Simulation summary

We ran HSE06+SOC on conduction-band electrons in CrYLaN₄ [P2₁/m] and found that its peak thermoelectric power factor per relaxation time at 300 K is 11 ×10¹⁰ W/(m K² s), its peak thermoelectric power factor per relaxation time at 600 K is 22 ×10¹⁰ W/(m K² s) and its peak thermoelectric power factor per relaxation time at 900 K is 31 ×10¹⁰ W/(m K² s).
We ran r2SCAN+SOC on hole carriers in Ti₂CeO₆ [C2/c] and found that its peak thermoelectric power factor per relaxation time at 300 K is 14 ×10¹⁰ W/(m K² s), its peak thermoelectric power factor per relaxation time at 600 K is 24 ×10¹⁰ W/(m K² s) and its peak thermoelectric power factor per relaxation time at 900 K is 26 ×10¹⁰ W/(m K² s).
When hole carriers in dicesium telluride [Pnma] is calculated with HSE06+SOC, the peak thermoelectric power factor per relaxation time at 300 K is 5.4 ×10¹⁰ W/(m K² s), the peak thermoelectric power factor per relaxation time at 600 K is 7.9 ×10¹⁰ W/(m K² s) and the peak thermoelectric power factor per relaxation time at 900 K is 8.8 ×10¹⁰ W/(m K² s).
When conduction-band electrons in AlAgSiS₄ [I4̄] is calculated with HSE06+SOC, the max. power factor/τ (Seebeck magnitude ≥ 100 μV/K, T = 300 K) is 7.0 ×10¹⁰ W/(m K² s).
When conduction-band electrons in barium samarium niobate [Fm3̄m] is calculated with r2SCAN+SOC, the peak thermoelectric power factor per relaxation time at 300 K is 37 ×10¹⁰ W/(m K² s), the peak thermoelectric power factor per relaxation time at 600 K is 72 ×10¹⁰ W/(m K² s) and the peak thermoelectric power factor per relaxation time at 900 K is 100 ×10¹⁰ W/(m K² s).
We ran r2SCAN+SOC on hole carriers in VCu₃Te₃S [R3m] (remark: The undoped crystal's own electrons and holes change the coefficient by 10 μV/K or more up to 10¹⁸ per cm³ at 600 K and up to 10¹⁹ at 900 K, and the second set's often at heavier doping and lower temperature too. Those values hang on the gap, and on giving electrons and holes the same relaxation time. r2SCAN usually makes a gap too narrow. HSE06 gives these bands a gap of 0.99 eV) and found that its peak thermoelectric power factor per relaxation time at 300 K is 8.1 ×10¹⁰ W/(m K² s), its peak thermoelectric power factor per relaxation time at 600 K is 23 ×10¹⁰ W/(m K² s) and its peak thermoelectric power factor per relaxation time at 900 K is 35 ×10¹⁰ W/(m K² s).
When conduction-band electrons in Ge₃PO₄F₃ [P1] is calculated with HSE06+SOC, the peak thermoelectric power factor per relaxation time at 300 K is 14 ×10¹⁰ W/(m K² s), the peak thermoelectric power factor per relaxation time at 600 K is 29 ×10¹⁰ W/(m K² s) and the peak thermoelectric power factor per relaxation time at 900 K is 33 ×10¹⁰ W/(m K² s).
When holes in Zn5Al2S8 [I-4m2] is calculated with r2SCAN+SOC, the peak thermoelectric power factor per relaxation time at 300 K is 21 ×10¹⁰ W/(m K² s), the peak thermoelectric power factor per relaxation time at 600 K is 39 ×10¹⁰ W/(m K² s) and the peak thermoelectric power factor per relaxation time at 900 K is 46 ×10¹⁰ W/(m K² s).
We ran HSE06+SOC on conduction-band electrons in PaCs₂F₇ [C2/c] (remark: The electrons are so heavy that they may hop rather than move in bands, which the calculation assumes) and found that its peak thermoelectric power factor per relaxation time at 300 K is 0.45 ×10¹⁰ W/(m K² s), its peak thermoelectric power factor per relaxation time at 600 K is 0.60 ×10¹⁰ W/(m K² s) and its peak thermoelectric power factor per relaxation time at 900 K is 0.58 ×10¹⁰ W/(m K² s).
When conduction-band electrons in AlGaP₂ [I4̄2d] is calculated with r2SCAN+SOC, the peak thermoelectric power factor per relaxation time at 300 K is 11 ×10¹⁰ W/(m K² s), the peak thermoelectric power factor per relaxation time at 600 K is 32 ×10¹⁰ W/(m K² s) and the peak thermoelectric power factor per relaxation time at 900 K is 67 ×10¹⁰ W/(m K² s).
We ran HSE06+SOC on hole carriers in LaPS [Pnma] and found that its peak thermoelectric power factor per relaxation time at 300 K is 8.0 ×10¹⁰ W/(m K² s), its peak thermoelectric power factor per relaxation time at 600 K is 17 ×10¹⁰ W/(m K² s) and its peak thermoelectric power factor per relaxation time at 900 K is 24 ×10¹⁰ W/(m K² s).
We ran r2SCAN+SOC on electrons in TlIO4 [I41/a] and found that its peak thermoelectric power factor per relaxation time at 300 K is 14 ×10¹⁰ W/(m K² s), its peak thermoelectric power factor per relaxation time at 600 K is 31 ×10¹⁰ W/(m K² s) and its peak thermoelectric power factor per relaxation time at 900 K is 40 ×10¹⁰ W/(m K² s).
When conduction-band electrons in BiLaO₃ [R3̄] is calculated with HSE06+SOC, the peak thermoelectric power factor per relaxation time at 300 K is 11 ×10¹⁰ W/(m K² s), the peak thermoelectric power factor per relaxation time at 600 K is 25 ×10¹⁰ W/(m K² s) and the peak thermoelectric power factor per relaxation time at 900 K is 35 ×10¹⁰ W/(m K² s).
When electrons in Ca2GaGeP [P21/m] is calculated with HSE06+SOC, the peak thermoelectric power factor per relaxation time at 300 K is 17 ×10¹⁰ W/(m K² s), the peak thermoelectric power factor per relaxation time at 600 K is 38 ×10¹⁰ W/(m K² s) and the peak thermoelectric power factor per relaxation time at 900 K is 51 ×10¹⁰ W/(m K² s).
We ran HSE06+SOC on hole carriers in BaSi₂B₂O₈ [Pnma] (remark: The holes are so heavy that they may hop rather than move in bands, which the calculation assumes) and found that its peak thermoelectric power factor per relaxation time at 300 K is 6.2 ×10¹⁰ W/(m K² s), its peak thermoelectric power factor per relaxation time at 600 K is 6.2 ×10¹⁰ W/(m K² s) and its peak thermoelectric power factor per relaxation time at 900 K is 6.0 ×10¹⁰ W/(m K² s).
We ran r2SCAN+SOC on electrons in Bi2(CO3)3 [I213] and found that its peak thermoelectric power factor per relaxation time at 300 K is 9.6 ×10¹⁰ W/(m K² s), its peak thermoelectric power factor per relaxation time at 600 K is 14 ×10¹⁰ W/(m K² s) and its peak thermoelectric power factor per relaxation time at 900 K is 17 ×10¹⁰ W/(m K² s).